V3Cu4BaLiO13 [P21/m]; r2SCAN+U; unit-cell volume (44 atoms): 531.1 Å³
Zn2CdMg28SrO32 [I4/mmm]; r2SCANh; unit-cell volume (Z = 2): 1240 Å³
SnIrMnTi [F-43m]; DFT-PBEsol; unit-cell volume (16 atoms): 233.9 Å³; volume per atom: 14.62 Å³
PdCoRb2F6 [C2/m]; r2SCAN+U; unit-cell volume: 633.6 Å³; number of atoms in the cell: 40; volume per atom: 15.84 Å³
K2NiF4-type barium orthoplumbate; r2SCAN+rVV10; unit-cell volume: 246.1 Å³; number of atoms in the cell: 14; volume per atom: 17.58 Å³
rock-salt ScN [Fm-3m]; SevenNet-0 (machine-learned potential); unit-cell volume: 91.88 Å³; number of atoms in the cell: 8; volume per atom: 11.48 Å³
GeBi2S2Te2 [R3m]; rev-vdW-DF2; unit-cell volume (hexagonal axes, Z = 3): 596.6 Å³
Hg3Se2Te [P31m]; N12; unit-cell volume: 378.2 Å³; number of atoms in the cell: 12
CaSi3S2 [R-3m]; DFT (r2SCAN); unit-cell volume (hexagonal axes, 36 atoms): 792.0 Å³
InRuLi2 [F-43m]; SevenNet-l3i5 (machine-learned potential); unit-cell volume: 250.4 Å³; number of formula units Z: 4
PdNi3Ge4 [Pm]; DFT-PBE; unit-cell volume: 116.6 Å³; number of formula units Z: 1
2H-WSe2 [P63/mmc]; optB88-vdW; unit-cell volume (6 atoms): 129.0 Å³
VW7 [P4/mmm]; DFT (r2SCAN); unit-cell volume (Z = 1): 124.6 Å³
Ca3OTe2 [P-3m1]; DFT (r2SCAN); unit-cell volume: 151.7 Å³; number of formula units Z: 1
Pt2Nb3Ti3 [R32]; DFT (r2SCAN); unit-cell volume (hexagonal axes, 24 atoms): 396.5 Å³; volume per atom: 16.52 Å³
orthorhombic perovskite barium zirconium sulfide; DFT-PBEsol; unit-cell volume: 470.7 Å³; number of formula units Z: 4